With r2SCAN+rVV10 with HSE06 band edges, we obtain for the Li2ZrF6 (10-10)/trigonal SiO2 (01-11) heterointerface an E_v(Li2ZrF6) - E_v(SiO2) of -1.44 eV and an E_c(Li2ZrF6) - E_c(SiO2) of -0.324 eV.
With r2SCAN+rVV10 with HSE06 band edges, we obtain for the GeSe (100)/cubic HfO2 (110) heterointerface an E_v(GeSe) - E_v(HfO2) of 2.67 eV and an E_c(GeSe) - E_c(HfO2) of -1.43 eV.
Calculations on the CsH (100)/HfS2 (0001) heterointerface with r2SCAN+rVV10 with HSE06 band edges yield an E_v(CsH) - E_v(HfS2) of 1.32 eV and an E_c(CsH) - E_c(HfS2) of 2.69 eV.
Calculations on P-4m2 Si3Ge(210) [diamond structure (310)] on I-42d CuAlTe2(001) with r2SCAN+rVV10 with HSE06 band edges yield an E_v(Si3Ge) - E_v(CuAlTe2) of 0.167 eV and an E_c(Si3Ge) - E_c(CuAlTe2) of -1.12 eV.
Calculations on P4mm PbTiO3(100) on R3m InSe(0001) with r2SCAN+rVV10 with HSE06 band edges yield an E_v(PbTiO3) - E_v(InSe) of -0.270 eV and an E_c(PbTiO3) - E_c(InSe) of 1.46 eV.
With r2SCAN+rVV10 with HSE06 band edges, we obtain for the SrTiO3 (110)/ZrGeTe4 (010) heterointerface an E_v(SrTiO3) - E_v(ZrGeTe4) of -2.20 eV and an E_c(SrTiO3) - E_c(ZrGeTe4) of 0.499 eV.
Calculations on P21/m V2O5(001) on P42/nmc ZrO2(101) with r2SCAN+rVV10 with HSE06 band edges yield an E_v(V2O5) - E_v(ZrO2) of -1.42 eV and an E_c(V2O5) - E_c(ZrO2) of -4.28 eV.
With r2SCAN+rVV10 with HSE06 band edges, we obtain for the HfSiO4 (100)/InP (110) heterointerface an E_v(HfSiO4) - E_v(InP) of -3.45 eV and an E_c(HfSiO4) - E_c(InP) of 2.46 eV.
Calculations on the YNiSb (110)/cubic HfO2 (110) heterointerface with r2SCAN+rVV10 with HSE06 band edges yield an E_v(YNiSb) - E_v(HfO2) of 4.11 eV and an E_c(YNiSb) - E_c(HfO2) of -0.919 eV.
With r2SCAN+rVV10 with HSE06 band edges, we obtain for P21/c La2Si2O7(001) on R-3m CdCN2(01-12) an E_v(La2Si2O7) - E_v(CdCN2) of -1.20 eV and an E_c(La2Si2O7) - E_c(CdCN2) of 2.15 eV.
With r2SCAN+rVV10 with HSE06 band edges, we obtain for the TcP3 (100)/monoclinic HfZrO4 (001) [ferroelectric hafnia (100)] heterointerface an E_v(TcP3) - E_v(HfZrO4) of 3.86 eV and an E_c(TcP3) - E_c(HfZrO4) of -0.905 eV.
With r2SCAN+rVV10 with HSE06 band edges, we obtain for the HfGeO4 (001)/t-HfO2 (001) heterointerface an E_v(HfGeO4) - E_v(HfO2) of -0.23 eV and an E_c(HfGeO4) - E_c(HfO2) of -0.29 eV.